DFT results

| Crystal | Space group | System | Theory | Calculated band gap [eV] |
|---|---|---|---|---|
| rhombohedral Zr3Fe8Zn | #160 | spins ferromagnetic | OFR2 | 0.00 |
| triclinic TlTeH | #2 | +1.6% biaxial strain in the (100) plane, other dimensions held | LDA | 0.00 |
| rhombohedral TlCu2InCl6 | #148 | -1.5% uniaxial strain along [11-20] | N12 | 1.46 |
| GaZrSe | I4/mmm | - | r2SCAN | 0.00 |
| triclinic Fe21O23 | #1 | - | HSE06 | 1.71 |
| monoclinic CuAl2S3I | #8 | - | HSE06 | 2.80 |
| monoclinic Lu2Zr2O7 | #12 | - | GW (G₀W₀@r²SCAN) | 6.26 |
| monoclinic LiBeBr3 | #11 | - | HSE06 | 5.87 |